Computed values

We ran PET-OMat-S (machine-learned potential) on Ti4MgC2P [P-6m2] (remark: without LO-TO splitting) and found that its top zone-centre optical mode is 594 1/cm. We ran r2SCAN+rVV10 on KReO₂F₄ [No. 113] and found that its Re–O nearest-neighbor distance is 1.68 Å, its Re–F nearest-neighbor distance is 1.87 Å and its K–F nearest-neighbor distance is 2.55 Å. We ran r2SCAN on the Y-Ru-Sn compound Y₆RuSn₂ [No. 189] and found that its Fermi-level density of states is 0.47 per eV per atom. When Ba16Pt3Ag5 [Cm] is calculated with r2SCAN, the Fermi-level density of states is 0.67 per eV per atom. When bcc Hf is calculated with r2SCAN, the ε2^inter(3 eV) is 8.2 and the ε2^inter(5 eV) is 8.6. We ran HSE06 on WO3 [P-421m] (-1.5% biaxial strain in the (001) plane) and found that its calculated Eg is 2.16 eV. In experiments on WO3 (P21/c), the band gap is 2.8 eV (n-type). When H vacancy in RbZn(HSeO3)2Cl [P2/c] is calculated with r2SCAN with HSE06 band edges (remark: further charges may be stable), the (−1/0) acceptor level above the valence band is 2.40 eV and the (−1/0) acceptor level below the conduction band is 3.50 eV. When the La-Mg-Ga compound LaMg₉Ga₃ [No. 12] is calculated with r2SCAN, the reflectivity (450 nm) is 73 %, the reflectivity (550 nm) is 76 %, the reflectivity (633 nm) is 76 % and the reflectivity (650 nm) is 76 %. When Sr₂CuZnO₄ (strontium copper zinc oxide) [No. 123] ((001) plane strained biaxially by +2%, remaining dimensions unchanged) is calculated with PBEsol+DMFT, the largest paramagnetic-state d-shell local moment at long times is 0.717 Bohr magnetons and the largest instantaneous d-electron local moment is 0.908 Bohr magnetons. We ran r2SCAN on BaAsSi [No. 187] and found that its mean atomic volume is 27.8 Å3/atom. When Zn_Cu in nowackiite (Cu₆Zn₃As₄S₁₂) (site 9b, x/a = 0.04, y/b = 0.59, z/c = 0) is calculated with HSE06, the (−1/+1) transition level above the valence band is 1.01 eV and the (−1/+1) transition level below the conduction band is 0.62 eV. When Cu2PbTe3 [Imm2] (at 2 GPa) is calculated with HSE06, the DOS within ~0.2 eV of EF is 0.098 states/eV per atom. We ran r2SCAN+U+rVV10 on NaLiFeI₅ (sodium lithium iron iodide) [No. 15] and found that its magnitude of CQ(Li) is 0.162 MHz, its highest ν_NQR(Li) is 0.082 MHz, its main component Vzz of the EFG tensor at Fe is -0.28 ×10²¹ V/m² and its electric field gradient asymmetry η at the iron nucleus is 0.94. We ran r2SCAN on the Rh-Zr-Al compound Rh₂ZrAl [No. 139] and found that its ωp is 4.62 eV, its √⟨v_F²⟩ is 6.63 ×10⁵ m/s, its product of electrical resistivity ρ and carrier mean free path λ is 15.6 ×10⁻¹⁶ Ω m², its lowest plasma frequency ωp is 1.84 eV, its maximum Drude plasma frequency is 7.57 eV and its resistivity–mean free path product along the best axis is 6.00 ×10⁻¹⁶ Ω m². We ran r2SCAN + spin-orbit coupling on electrons in SrCaMo2O8 [I-4m2] and found that its absolute Seebeck coefficient S(T = 900 K) at doping level N = 1e+18 cm⁻³ is -666 μV K⁻¹, its absolute Seebeck coefficient S(T = 900 K) at doping level N = 1e+19 cm⁻³ is -468 μV K⁻¹, its absolute Seebeck coefficient S(T = 900 K) at doping level N = 1e+20 cm⁻³ is -274 μV K⁻¹ and its absolute Seebeck coefficient S(T = 900 K) at doping level N = 1e+21 cm⁻³ is -103 μV K⁻¹. We ran r2SCAN on YO (yttrium oxide) [No. 166] and found that its enthalpy of formation is -3.14 eV atom⁻¹.